Simulation summary

At the r2SCAN meta-GGA level, NaSr3GeSe3 (space group I-43m, #217) shows a density of 4.14 g/cm³ and a cohesive energy of 4.00 eV/atom.
According to HSE06 hybrid DFT, BiCuSnS4 (space group Imma) has an electronic permittivity of 9.72, a refractive index of 3.12, a birefringence of 0.064, a reflectance below the gap of 0.264 and an electronic polarisability of 28.1 Å³ per formula unit.